Within r2SCAN+D4, Nd₂BC [#12] is found to have a conventional cell volume (16 atoms) of 348.8 Å³.